Simulation summary

ordered Sn0.3Ge0.1Si0.6 (R3m) | PBEsol | unit cell volume (hexagonal axes) 729.2 Å³ | number of atoms in the cell 30
AlCl3 (C2/m) | r2SCAN-L | unit cell volume (16 atoms) 365.1 Å³
pyrite PdSe2 | PBEsol | unit cell volume (12 atoms) 233.2 Å³
V2H (I41/amd) | r²SCAN | unit cell volume (24 atoms) 227.8 Å³ | volume per atom 9.490 Å³
SnPdCoMn (F-43m) | r²SCAN | unit cell volume (Z = 4) 243.2 Å³
Sr4Te3Se (Pm-3m) | PET-OMAD-S (machine-learned potential) | unit cell volume 275.9 Å³ | number of formula units Z 1
HgBa2S3 (Pnma) | r2SCAN+rVV10 | unit cell volume (24 atoms) 670.1 Å³
Si (R-3) | PBE | unit cell volume (hexagonal axes) 896.6 Å³ | number of atoms in the cell 51
H6Si5O7 (C2) | PBE | unit cell volume 646.2 Å³ | number of formula units Z 2 | volume per atom 17.95 Å³
Ta2ZrC3 (C2/c) | PBE | unit cell volume (24 atoms) 282.0 Å³ | volume per atom 11.75 Å³
AgCs2SbCl6 double perovskite (Fm-3m) | r²SCAN | unit cell volume 1223 Å³ | number of atoms in the cell 40 | volume per atom 30.58 Å³
NiRhSrBaO6 (F-43m) | HSE06 | unit cell volume 494.7 Å³ | number of atoms in the cell 40
Mg16S15Br (I-43m) | PBEsol | unit cell volume 1473 Å³ | number of atoms in the cell 64 | volume per atom 23.01 Å³
BiSbSe2Te (R3m) | PBE+D3(BJ) | unit cell volume (hexagonal axes, 15 atoms) 431.5 Å³ | volume per atom 28.77 Å³
CaBiAsO4Cl2 (P-1) | r2SCAN+rVV10 | unit cell volume 337.9 Å³ | number of formula units Z 2
Zr3AlC2 MAX phase (P63/mmc) | r²SCAN | unit cell volume (Z = 2) 192.1 Å³